DFT results

With r2SCAN meta-GGA, we obtain for WMo4Rh5 in P4/mmm a formation energy relative to the convex hull of 17 meV per atom, a cohesive energy per atom of 5.95 eV/atom, a density of states at the Fermi level of 0.48 per eV per atom, a band value of the electronic specific heat coefficient of 11.4 mJ/(mol K²), a ρ of 12.38 g/cc and a spin-orbit-corrected formation energy per atom of -0.174 eV/atom. Calculations on BaAg2As2 in P4/mmm with r2SCAN meta-GGA yield a formation energy relative to the convex hull of 58 meV per atom, a cohesive energy per atom of 3.24 eV/atom, a density of states at the Fermi level of 0.30 per eV per atom, a band value of the electronic specific heat coefficient of 3.50 mJ/(mol K²) and a ρ of 7.01 g/cc. Calculations on TaCrP in Pnma with r2SCAN meta-GGA yield a formation energy relative to the convex hull of 0.0 meV per atom, a cohesive energy per atom of 5.63 eV/atom, a density of states at the Fermi level of 0.38 per eV per atom, a band value of the electronic specific heat coefficient of 2.67 mJ/(mol K²), a ρ of 10.86 g/cc and a spin-orbit-corrected formation energy per atom of -0.689 eV/atom. With r2SCAN+rVV10, we obtain for Ba2Sb2Te in I4/mmm a formation energy relative to the convex hull of 64 meV per atom, a cohesive energy per atom of 3.83 eV/atom, a density of states at the Fermi level of 0.17 per eV per atom, a band value of the electronic specific heat coefficient of 2.05 mJ/(mol K²), a ρ of 5.89 g/cc and a spin-orbit-corrected formation energy per atom of -1.322 eV/atom. Calculations on LaIr3AuB in P6/mmm with r2SCAN meta-GGA yield a formation energy relative to the convex hull of 21 meV per atom, a cohesive energy per atom of 6.42 eV/atom, a density of states at the Fermi level of 0.63 per eV per atom, a band value of the electronic specific heat coefficient of 8.88 mJ/(mol K²), a ρ of 15.49 g/cc and a spin-orbit-corrected formation energy per atom of -0.594 eV/atom. With r2SCAN meta-GGA, we obtain for Zr2TaSi2 in P4/mbm a formation energy relative to the convex hull of 0.0 meV per atom, a cohesive energy per atom of 6.62 eV/atom, a density of states at the Fermi level of 0.35 per eV per atom, a band value of the electronic specific heat coefficient of 4.15 mJ/(mol K²), a ρ of 7.91 g/cc and a spin-orbit-corrected formation energy per atom of -0.883 eV/atom. Calculations on Sr2NiIr3Sb4 in P-4m2 with r2SCAN meta-GGA yield a formation energy relative to the convex hull of 40 meV per atom, a cohesive energy per atom of 4.55 eV/atom, a density of states at the Fermi level of 0.53 per eV per atom, a band value of the electronic specific heat coefficient of 12.6 mJ/(mol K²), a ρ of 9.79 g/cc and a spin-orbit-corrected formation energy per atom of -0.557 eV/atom. With r2SCAN meta-GGA, we obtain for Mg4Rh2PtAu in R-3m a formation energy relative to the convex hull of 0.0 meV per atom, a cohesive energy per atom of 4.02 eV/atom, a density of states at the Fermi level of 0.15 per eV per atom, a band value of the electronic specific heat coefficient of 2.80 mJ/(mol K²), a ρ of 9.42 g/cc and a spin-orbit-corrected formation energy per atom of -0.659 eV/atom.